First-principles data

compound & symmetry & method & remark & result \\
\hline
CsRbPb$_2$I$_6$ & No. 123 & DFT (PBEsol) & - & conventional cell volume 485.8 Å³; number of atoms in the cell 10 \\
SnSSe & No. 156 & optB86b-vdW & - & volume of the unit cell 147.7 Å³; number of formula units Z 2; volume per atom 24.62 Å³ \\
MoRuIrO$_6$ & No. 156 & SevenNet-l3i5 (machine-learned potential) & - & unit cell volume (9 atoms) 89.72 Å³ \\
ZnSnO$_2$ & No. 99 & DFT-LDA & - & conventional cell volume (4 atoms) 61.49 Å³; volume per atom 15.37 Å³ \\
Zr$_2$Ni$_2$In & No. 127 & BLYP & - & volume of the conventional unit cell (10 atoms) 179.3 Å³; volume per atom 17.93 Å³ \\
Cr$_3$Ni$_2$C & No. 213 & r2SCAN meta-GGA & - & unit cell volume (24 atoms) 258.2 Å³ \\
Ti$_2$PdNiSi$_4$ & No. 6 & r2SCAN meta-GGA & - & volume of the conventional unit cell (8 atoms) 109.0 Å³ \\
CsNaO & No. 129 & TM & doubtful: it relaxed to a cell whose proportions differ from the given one's by over 8% & unit cell volume (6 atoms) 123.5 Å³ \\
SrAg$_2$SeTe & No. 156 & PET-OMAD-S (machine-learned potential) & - & cell volume V (5 atoms) 129.5 Å³ \\
YPdAu4 & Cmcm & SG4 & - & conventional cell volume (24 atoms) 430.5 Å³ \\
hP12-tungsten diboride & No. 194 & DFT (PBE) & - & unit cell volume (Z = 4) 110.8 Å³ \\
magnesium sulfide & No. 194 & r2SCAN meta-GGA & - & unit cell volume (Z = 4) 141.2 Å³; volume per atom 17.65 Å³ \\